First-principles data

compound  space group  functional  result  measured
Cu2CdGeTe3Se  Cm  r2SCAN+rVV10  hull distance 25 meV/atom; cohesive energy E<sub>c</sub> 3.22 eV atom⁻¹; calculated density 6.00 g/cm³; formation enthalpy with spin-orbit coupling -0.236 eV atom⁻¹  -
AgSrBr<sub>6</sub>  P-1, no. 2  r2SCAN+rVV10  hull distance 56 meV/atom; cohesive energy E<sub>c</sub> 2.72 eV atom⁻¹; calculated density 4.17 g/cm³  -
Na2CuMnF8  C2/m  r2SCAN+U  hull distance 35 meV/atom; calculated density 3.46 g/cm³  -
CdNbO3F  P21/m  r2SCAN  hull distance 17 meV/atom; cohesive energy E<sub>c</sub> 5.38 eV atom⁻¹; calculated density 5.47 g/cm³  -
ULaRb<sub>2</sub>Te<sub>4</sub>  P2/m, no. 10  r2SCAN+rVV10  hull distance 0.0 meV/atom; cohesive energy E<sub>c</sub> 4.23 eV atom⁻¹; calculated density 5.52 g/cm³; formation enthalpy with spin-orbit coupling -1.471 eV atom⁻¹  -
4H-Ge  P63/mmc  r2SCAN  hull distance 8 meV/atom; cohesive energy E<sub>c</sub> 3.87 eV atom⁻¹; calculated density 5.29 g/cm³  Ge (Fd-3m): cohesive energy 372 kJ/mol, or 3.86 eV per atom (0 K), density 5.4 g/cm³ (printed as specific gravity)
NaSr2AcS4  P2/m  r2SCAN+rVV10  hull distance 21 meV/atom; cohesive energy E<sub>c</sub> 4.92 eV atom⁻¹; calculated density 4.24 g/cm³; formation enthalpy with spin-orbit coupling -2.278 eV atom⁻¹  -
LiAgNpBr6  P-31c  r2SCAN+rVV10  hull distance 5 meV/atom; cohesive energy E<sub>c</sub> 3.46 eV atom⁻¹; calculated density 5.36 g/cm³; formation enthalpy with spin-orbit coupling -1.386 eV atom⁻¹  -
Mn<sub>5</sub>MgO<sub>7</sub>F  R3m, no. 160  r2SCAN+U  hull distance 53 meV/atom; calculated density 4.46 g/cm³  -
ScMg<sub>2</sub>LiSe<sub>4</sub>  P2/m, no. 10  r2SCAN  hull distance 42 meV/atom; cohesive energy E<sub>c</sub> 4.00 eV atom⁻¹; calculated density 4.24 g/cm³  -
LaAs<sub>3</sub>S<sub>6</sub>  P2<sub>1</sub>/m, no. 11  r2SCAN+rVV10  hull distance 79 meV/atom; cohesive energy E<sub>c</sub> 3.89 eV atom⁻¹; calculated density 3.96 g/cm³  -
BaSr2AlO4F  I4/mcm  r2SCAN  hull distance 0.0 meV/atom; cohesive energy E<sub>c</sub> 5.75 eV atom⁻¹; calculated density 5.26 g/cm³  -
C26H36N2O2  P-1  r2SCAN+rVV10  hull distance 119 meV/atom; cohesive energy E<sub>c</sub> 4.69 eV atom⁻¹; calculated density 1.32 g/cm³  -
InZnYTe<sub>3</sub>  P2<sub>1</sub>/m, no. 11  r2SCAN+rVV10  hull distance 59 meV/atom; cohesive energy E<sub>c</sub> 3.59 eV atom⁻¹; calculated density 5.60 g/cm³; formation enthalpy with spin-orbit coupling -0.885 eV atom⁻¹  -
Fr<sub>4</sub>ICl<sub>3</sub>  Cmmm, no. 65  r2SCAN+rVV10  hull distance 68 meV/atom; calculated density 4.87 g/cm³; formation enthalpy with spin-orbit coupling -2.066 eV atom⁻¹  -
HgCsSiTe<sub>3</sub>  C2/m, no. 12  r2SCAN+rVV10  hull distance 45 meV/atom; cohesive energy E<sub>c</sub> 2.79 eV atom⁻¹; calculated density 5.57 g/cm³; formation enthalpy with spin-orbit coupling -0.486 eV atom⁻¹  -
SnCuAsS<sub>4</sub>  Imma, no. 74  r2SCAN  hull distance 60 meV/atom; cohesive energy E<sub>c</sub> 3.43 eV atom⁻¹; calculated density 4.52 g/cm³; formation enthalpy with spin-orbit coupling -0.305 eV atom⁻¹  -
Ba<sub>3</sub>PbS<sub>4</sub>O<sub>16</sub>  Pm, no. 6  r2SCAN  hull distance 3 meV/atom; cohesive energy E<sub>c</sub> 4.99 eV atom⁻¹; calculated density 4.89 g/cm³; formation enthalpy with spin-orbit coupling -2.217 eV atom⁻¹  -
UNaK<sub>2</sub>Br<sub>6</sub>  P2<sub>1</sub>/c, no. 14  r2SCAN+U  hull distance 21 meV/atom; calculated density 3.93 g/cm³  -
EuSbF<sub>8</sub>  P2<sub>1</sub>/m, no. 11  r2SCAN  hull distance 0.0 meV/atom; cohesive energy E<sub>c</sub> 4.23 eV atom⁻¹; calculated density 5.00 g/cm³; formation enthalpy with spin-orbit coupling -3.055 eV atom⁻¹  -
Au<sub>4</sub>RbFrP<sub>2</sub>  I-4m2, no. 119  r2SCAN+rVV10  hull distance 16 meV/atom; calculated density 7.45 g/cm³; formation enthalpy with spin-orbit coupling -0.392 eV atom⁻¹  -
CH<sub>3</sub>CeO<sub>7</sub>S  P4<sub>3</sub>, no. 78  r2SCAN+U  hull distance 42 meV/atom; calculated density 3.46 g/cm³  -
Fr<sub>2</sub>N<sub>2</sub>Br  C2/m, no. 12  r2SCAN+rVV10  hull distance 19 meV/atom; calculated density 6.00 g/cm³; formation enthalpy with spin-orbit coupling -0.910 eV atom⁻¹  -
Li4Cr3Ti5O16  Cm  r2SCAN+U  hull distance 14 meV/atom; calculated density 4.03 g/cm³  -